First-principles data

Bi2O2(SeO3) in P1, #1, non-spin-polarized | r²SCAN+rVV10 | formation energy: -1.22 eV atom⁻¹ [experiment: Bi2O2(SeO3) (Aem2): formation enthalpy = -959.49 kJ/mol (298.15 K, determinations scatter widely, none recommended, calorimetry)]
K2FeCl5·H2O in Pnma | r²SCAN+U shifted to the HSE06 gap | direct absorption onset at α = 1 μm⁻¹: 3.36 eV | theoretical offset of the absorption onset above the band gap: 0.16 eV | direct absorption onset at α = 10 μm⁻¹: 3.66 eV | optical absorption coefficient for vertical transitions at a wavelength of 589 nm: 0.00 per μm | ideal solar cell efficiency for a 0.5 μm thick absorber with direct absorption only: 1.9 %
Ag(100) on top of InGaSb2(001) [zincblende (100)] | r²SCAN+rVV10 (remark: this method failed a lab check: work of separation) | separation work: 1.19 J m-2
BaBiSb in P21/m, #11 | r²SCAN+rVV10 | zz component of the Ba electric-field-gradient tensor in its principal axis system: 3.30 ×10²¹ V/m² | EFG asymmetry parameter η at the Ba site: 0.09 | absolute value of eQV_zz/h at the barium nucleus: 18.8 MHz | Ba NQR frequency ν_NQR (highest line): 9.42 MHz | zz component of the Bi electric-field-gradient tensor in its principal axis system: -90.2 ×10²¹ V/m² | EFG asymmetry parameter η at the Bi site: 0.22